Calculated properties

Q: What does r2SCAN give for a (010)-oriented monoclinic ScCa<sub>2</sub>SbO<sub>6</sub> surface (space group P2<sub>1</sub>/c) (2 O termination above Ca)?
A: The filled surface-state level above E<sub>v</sub> is 0.70 eV, the depth of empty surface states below the conduction band minimum is 0.98 eV and the mean in-plane tensile surface stress is 0.5 N/m.